We ran r2SCAN+rVV10 on W3O6(P2O7) [P-62m] and found that its total spin moment per formula unit is 0.00 μB.

When Ca₂(CN₂)F₂ [No. 12] is calculated with HSE, the total spin moment is 0.00 μB/formula unit.

When IrSi64 [R-3m] is calculated with r²SCAN, the total magnetic moment is 0.00 μB/formula unit.

When HgTaS2 [P-6m2] is calculated with r2SCAN+rVV10, the net magnetic moment is 0.00 μB per formula unit.

When Rb₆Na₄Cu₂BiSb₃ [No. 166] is calculated with r2SCAN+rVV10, the magnetic moment per formula unit is 0.00 μB.

We ran r²SCAN on CsCoGeO₄ [No. 33] and found that its total magnetic moment per formula unit is 0.00 μB.

We ran WC on MnPd₈ [No. 139] and found that its net magnetic moment is 4.89 μB per formula unit.

We ran r²SCAN on CaTcO₃ [No. 167] and found that its magnetic moment per formula unit is 0.00 μB.

We ran r²SCAN on Ti2TaCN2 [P-3m1] and found that its net magnetisation is 0.00 μB per formula unit.

We ran GGA-PBEsol on RhAg [No. 221] (remark: another spin order may be lower) and found that its magnetic moment is 1.08 μB/formula unit.

We ran r2SCAN+rVV10 on potassium hexafluoroiodate (KIF₆) [No. 148] and found that its total spin moment is 0.00 μB/formula unit.

We ran GGA-PBEsol on MnFe₃ [No. 123] (remark: other calculations of this phase find no net moment) and found that its net moment per formula unit is 7.14 μB.